Calculated properties

Be2C in Fm-3m was studied in r²SCAN, where its phononic thermal conductivity κph parallel to the crystallographic a axis at 300 K from the BTE at the r2SCAN level equals 108.93 W m⁻¹ K⁻¹, its b-axis lattice thermal conductivity at 300 K from the Boltzmann transport equation with r2SCAN equals 108.93 W m⁻¹ K⁻¹, its lattice contribution to the c-axis thermal conductivity at 300 K from Boltzmann transport theory at the r2SCAN level equals 108.93 W m⁻¹ K⁻¹, its phonon MFP at 50% of cumulative κL at 300 K from the Boltzmann transport equation with r2SCAN equals 61.0 nm, its κL (avg., isotopically pure, 300 K, r2SCAN-BTE) equals 110.02 W m⁻¹ K⁻¹ and its proportion of heat-carrying phonon scattering due to four-phonon interactions in an r2SCAN BTE calculation at 300 K equals 8.0 %. Experiment gives it a thermal conductivity of 21 W/(m K) (cubic, 293 K).